- rhombohedral caesium iodate (CsIO3) (#160): PET-OMat-S (machine-learned potential) cell volume V (hexagonal axes, 15 atoms) 329.2 Å³, volume per atom 21.95 Å³
- trigonal C1 Ge1 Si2 (#156): DFT (r2SCAN) cell volume V 60.85 Å³, number of formula units Z 1, volume per atom 15.21 Å³
- monoclinic Hg1 La3 O2 (#12): DFT (r2SCAN) cell volume V (Z = 4) 643.0 Å³, volume per atom 26.79 Å³
- Rb2CdSnTe4 (I-42m): DFT (r2SCAN) cell volume V (Z = 2) 598.1 Å³
- rhombohedral Se4 Ta3 (#148): r2SCAN+rVV10 cell volume V (hexagonal axes) 959.3 Å³, number of formula units Z 6, volume per atom 22.84 Å³
- tetragonal lithium zinc thiophosphate (LiZnPS4) (#82): r2SCAN+rVV10 cell volume V 292.3 Å³, number of atoms in the cell 14
- rhombohedral Al1 In1 P1 Sb1 (#160): DFT (r2SCAN) cell volume V (hexagonal axes) 655.4 Å³, number of atoms in the cell 24
- Ca14PbGe17O48 (P1): DFT (r2SCAN) cell volume V 978.4 Å³, number of atoms in the cell 80
- trigonal Ge5 Sn1 (#156): SevenNet-l3i5 (machine-learned potential) cell volume V (Z = 1) 153.0 Å³
- B2 CoFe (#221): r2SCAN+rVV10 cell volume V (Z = 1) 22.62 Å³
- monoclinic Ba6 O5 Pt1 (#12): DFT (r2SCAN) cell volume V 553.9 Å³, number of atoms in the cell 24
- monoclinic Ni1 Si3 Zr1 (#10): DFT (r2SCAN) cell volume V (Z = 2) 149.5 Å³, volume per atom 14.95 Å³
- Gd4O5 (P-3m1): DFT (r2SCAN) cell volume V (Z = 1) 149.6 Å³, volume per atom 16.62 Å³
- ThNiCd (Cmcm): DFT (r2SCAN) cell volume V 261.1 Å³, number of formula units Z 4, volume per atom 21.76 Å³
- zinc-blende ScN (F-43m): DFT-PBE cell volume V 116.7 Å³, number of atoms in the cell 8
- trigonal cadmium hexafluorozirconate (CdZrF6) (#163): hybrid DFT (HSE06) cell volume V (16 atoms) 276.9 Å³
- rhombohedral B7 H3 O9 (#146): DFT-PBE cell volume V (hexagonal axes, Z = 3) 1574 Å³
- tetragonal Ag1 F6 K1 Pd1 (#82): r2SCAN+rVV10 cell volume V 288.5 Å³, number of atoms in the cell 18
- Dy2IrNi (Fm-3m): PET-OMat-S (machine-learned potential) cell volume V 314.5 Å³, number of formula units Z 4
- trigonal Cu1 Ni1 Te2 (#164): DFT (r2SCAN) cell volume V 77.56 Å³, number of formula units Z 1
- orthorhombic Ga1 In1 S1 Te1 (#69): SevenNet-0 (machine-learned potential) cell volume V 902.4 Å³, number of atoms in the cell 32
- Ta2Cu (Fmmm): DFT-PBEsol cell volume V (Z = 4) 187.5 Å³
- WVO4 (P2/c): MACE-MPA-0 (machine-learned potential) cell volume V 137.2 Å³, number of formula units Z 2, volume per atom 11.43 Å³
- orthorhombic Ga1 Mg5 (#38): DFT (r2SCAN) cell volume V 253.7 Å³, number of atoms in the cell 12
- Cs2La10Co2I17 (C2/m): r2SCAN+rVV10 cell volume V (Z = 2) 2561 Å³
- ZnV3O8 (Iba2): r2SCAN+U cell volume V (96 atoms) 1183 Å³
- AgCuAl4 (Cmme): DFT (r2SCAN) cell volume V (Z = 4) 382.7 Å³, volume per atom 15.94 Å³
- Ge4AsP3 (I4mm): r2SCAN+SOC cell volume V (16 atoms) 295.6 Å³
- orthorhombic Sc1 Sn1 (#63): HSEsol cell volume V (8 atoms) 183.7 Å³, volume per atom 22.96 Å³
- tetragonal Co1 Ga1 Sc2 (#123): DFT-PBEsol cell volume V 65.84 Å³, number of atoms in the cell 4
- rhombohedral Ca1 H1 Si1 (#166): r2SCAN+rVV10 cell volume V (hexagonal axes, 18 atoms) 309.6 Å³
- orthorhombic Ge1 La2 Pt2 Si3 (#38): PET-MAD-S 1.6 (machine-learned potential) cell volume V 320.2 Å³, number of formula units Z 2